Calculated properties

MgTl₂Se₄ (P4̄2m)
functional: MS-B86bl
volume of the conventional unit cell (Z = 1): 216.7 Å³

ZrSnO₄ (P2/c)
functional: r²SCAN
volume of the conventional unit cell: 146.5 Å³
number of formula units Z: 2
volume per atom: 12.21 Å³

Mn2SbBi (P-6m2)
functional: GGA-PBE
volume of the conventional unit cell: 87.27 Å³
number of formula units Z: 1

cotunnite-type MgH₂
functional: r²SCAN
volume of the conventional unit cell (Z = 4): 97.80 Å³

Ca2CdSb (Amm2)
functional: GGA-PBEsol
volume of the conventional unit cell (Z = 2): 230.9 Å³

TiNbSi₂ (Pmc2₁)
functional: PET-OMat-S (machine-learned potential)
volume of the conventional unit cell (8 atoms): 121.8 Å³

HgS (C2)
functional: LDA
volume of the conventional unit cell (12 atoms): 263.4 Å³
volume per atom: 21.95 Å³

BaHgAs (P6₃/mmc)
functional: GGA-PBEsol
volume of the conventional unit cell (Z = 2): 175.6 Å³